Simulation summary

orthorhombic SrSi₆N₈ in No. 44 was studied in GGA-PBE, where its unit-cell volume (Z = 2) equals 360.3 Å³.
Within PET-OMat-S (machine-learned potential), hexagonal CaScB₄ in No. 191 is found to have a unit-cell volume of 66.69 Å³ and a number of formula units Z of 1.